First-principles data

1. W2V2S5Te3 (P3m1), neutral Cu interstitial, 36-atom cell: PBEsol+DMFT maximum PM-phase persistent d-shell moment 0.661 μ_B, maximum equal-time d-shell moment 1.962 μ_B